Formula; Space group; System; Theory; Remark; Result; expt.
NaErS2; R-3m; holes; HSE06; -; "peak τ-scaled power factor σS²/τ at room temperature 16 ×10¹⁰ W/(m K² s); peak τ-scaled power factor σS²/τ at 600 K 43 ×10¹⁰ W/(m K² s); peak τ-scaled power factor σS²/τ at 900 K 68 ×10¹⁰ W/(m K² s)"; -
K2Hg3Ge2Se8; Aea2, #41; -; r²SCAN+rVV10; -; "energy above the convex hull 0.0 meV/atom; cohesive energy of the solid 2.85 eV per atom; density 5.63 g/cm^3; E_form (SOC) -0.599 eV per atom"; K2Hg3Ge2Se8 (orthorhombic): density = 5.659 g/cm³ (calculated from X-ray cell)
Fm-3m SrO(100)/Pnma Cd2GeAs4(001) interface; -; -; r²SCAN+rVV10; -; "work of interfacial separation 0.355 J m⁻²; shortest film–substrate distance 3.39 Å; interface dipole Δ -0.638 eV"; -
NbWSe2Te2; Cm, #8; Bi atom occupying a Se lattice site (site 1 of 4), doped with 25% bismuth; r²SCAN+rVV10; doubtful: the average over energy may be far from the value at the Fermi level itself, and can even change the other way; density of electronic states g(E) within roughly 0.4 eV on either side of the Fermi level 0.580 states/eV per atom; -